formula & space group & theory & remark & mixing enthalpy with respect to Cmcm CeNiAl4 and Cmcm CeNiSi4 [meV per atom] \\
\hline
CeNiAl3Si & Cm & DFT-LDA & doubtful: it includes the strain energy of another functional's geometry & -24.78 \\